DFT results

[HSE06 hybrid DFT] Cs2SeF2Cl4 (space group I4/mmm): cell volume V = 548.8 Å³, number of formula units Z = 2
[r2SCAN+rVV10] Tl2CdSe4 (space group I-4): cell volume V (14 atoms) = 409.9 Å³
[MACE-MPA-0 (machine-learned potential)] CoPdGeSi (space group Pmn2_1): cell volume V = 112.0 Å³, number of atoms in the cell = 8, volume per atom = 14.00 Å³
[r2SCAN meta-GGA] Hf3Zr5Si8O32 (space group C222): cell volume V = 1044 Å³, number of atoms in the cell = 96, volume per atom = 10.88 Å³
[DFT (PBEsol)] NaLiMoO4 (space group I-4): cell volume V (14 atoms) = 225.5 Å³, volume per atom = 16.11 Å³
[rev-vdW-DF2] B5N2P2As (space group Cm): cell volume V (Z = 2) = 192.5 Å³
[DFT (PBE)] B2 ScRu (space group Pm-3m): cell volume V = 33.10 Å³, number of formula units Z = 1
[PET-OMAD-S (machine-learned potential)] MgAg2 (space group Immm): cell volume V = 103.1 Å³, number of formula units Z = 2